Calculated properties

[r²SCAN+rVV10] BaHBr (barium hydride bromide) (space group P4/nmm), 300 K: phonon frequency below which 50% of the heat is carried = 57 cm-1, phonon frequency below which 90% of the heat is carried = 98 cm-1
[r²SCAN] intermetallic Sc4PdZn3 (space group P4/mmm): bulk modulus B = 90 GPa
[SCAN] chalcopyrite zinc tin diphosphide: E_f = -0.23 eV atom⁻¹; vs expt.: formation enthalpy -86.6 kJ/mol, or -0.224 eV/atom
[r²SCAN+rVV10] zirconium tin selenide (ZrSnSe3) (space group Pnma): E_f = -1.14 eV atom⁻¹
[r²SCAN] Na3PaNp2N6 (space group C2/m): net magnetic moment μ = 0.33 Bohr magnetons per atom
[r²SCAN] ordered Ba0.5Sr0.5HfO3 (space group Fm-3m): calculated energy gap = 4.28 eV
[r²SCAN] titanium silicide (Ti2Si) (space group P63/mmc): Ti 3d electron count per atom (filled states) = 3.0, titanium 3d band centre (filled states only, Fermi level at zero) = -1.71 eV, Si 3p electron count per atom (filled states) = 3.2, silicon 3p band centre (filled states only, Fermi level at zero) = -3.39 eV
[HSE06 + SOC] PtSi3P2 (space group P1): Seebeck coefficient along the most conductive principal axis at 600 K without doping = -571 uV/K, Seebeck coefficient along the most conductive principal axis at 900 K without doping = -416 uV/K
[r²SCAN+U] titanium niobium oxide (TiNbO4) (space group I41md), (1 0 0)-oriented surface, outermost layer O, subsurface TiNbO2, from the bulk band edges: surface ionization energy = 5.14 eV
[HSE] 2H-CuInO2 (space group P63/mmc), interstitial O: transition level ε(+1/0) measured from the VBM = 0.67 eV, transition level ε(+1/0) measured down from the CBM = 1.01 eV
[r²SCAN] intermetallic CaTiPd2 (space group P4/mmm): unscreened free-electron (Drude) plasma energy = 4.20 eV, minimum unscreened plasma energy over polarizations = 3.08 eV, lowest plasmon excitation energy = 10.35 eV, −ε′/ε″ (633 nm) = 0.27, fraction of incident sunlight absorbed by an opaque specimen = 42 %, light transmittance τ_v of a 10 nm layer = 34 %
[r²SCAN with HSE06 band edges] ordered Mg0.125Zn0.875Se (space group F-43m), Hf(Mg) defect (remark: further charges may be stable): transition level ε(+2/+1) measured from the VBM = 1.72 eV, transition level ε(+2/+1) measured down from the CBM = 0.77 eV
[r²SCAN+rVV10] AgVP2Se6 (space group P1), (001) surface, ending in 3 Se over P, from the bulk band edges: surface EA = 4.97 eV
[r²SCAN+rVV10] a-As27Ge18Se55 (remark: a learned potential made the glass): harmonic specific heat at 100 K = 0.219 J/g·K, harmonic specific heat at 150 K = 0.265 J/g·K, harmonic specific heat at 200 K = 0.288 J/g·K, harmonic specific heat at 250 K = 0.300 J/g·K, harmonic specific heat at room temperature = 0.307 J/g·K, harmonic specific heat at 400 K = 0.315 J/g·K
[r²SCAN+rVV10] Na2HgGeBr6 (space group R3): formation energy relative to the convex hull = 54 meV per atom, E_coh = 2.61 eV atom⁻¹, crystallographic density D_x = 4.42 g/cc, ΔH_f (incl. SOC) = -1.015 eV atom⁻¹
[PBEsol+SOC] 1T-vanadium(IV) sulfide, +3.38% [11-20]/[0001] shear strain: DOS within ~0.2 eV of E_F = 0.621 states/eV per atom, largest local spin magnetic moment μ_spin = 0.538 μ_B, largest single-atom μ_orb (magnitude) = 0.006 μ_B
[r²SCAN, against HSE06's band edges] Be2GaPN4 (space group I-4), Li(Be) defect: acceptor ionization energy = 0.95 eV, depth of the defect's deepest level from the nearer band edge = 0.95 eV
[r²SCAN+rVV10] La4BiNTe (space group Cmcm): Bi 6p electron count per atom (filled states) = 3.6, bismuth 6p band centre (filled states only, Fermi level at zero) = -2.47 eV, N 2p electron count per atom (filled states) = 3.8, nitrogen 2p band centre (filled states only, Fermi level at zero) = -3.11 eV, Te 5s electron count per atom (filled states) = 1.6, tellurium 5s band centre (filled states only, Fermi level at zero) = -12.16 eV
[r²SCAN+rVV10] fcc Ag(100) on top of cubic NaBr(100): shortest distance across the interface = 3.29 Å, interface dipole = 0.866 eV
[HSE06 + SOC] PbZrF6 (lead hexafluorozirconate) (space group Cmme), valence-band holes: Seebeck coefficient at 900 K and a carrier concentration of 1e+18 cm⁻³ = 746 uV/K, Seebeck coefficient at 900 K and a carrier concentration of 1e+19 cm⁻³ = 548 uV/K, Seebeck coefficient at 900 K and a carrier concentration of 1e+20 cm⁻³ = 351 uV/K, Seebeck coefficient at 900 K and a carrier concentration of 1e+21 cm⁻³ = 163 uV/K
[r²SCAN] YCu3O2(SeO3)2Cl (space group Pmmn): hole effective mass along the b axis = 1.0 mₑ, effective mass of holes in the a direction = 2.6 mₑ, c-axis hole mass m_h,c = 12 mₑ
[r²SCAN] PtPd2Au (space group C2/m), Ag substituting for Au, 1 in 9: substitution energy = -0.10 eV
[r²SCAN] yttrium protactinium zirconium oxide (YPaZr2O8) (space group I-4): E_f = -3.84 eV atom⁻¹
[PET-OMat-S (machine-learned potential)] BaCaCuGe (space group R3m): lowest zone-center optical phonon frequency (negative if imaginary) = 60.75 cm-1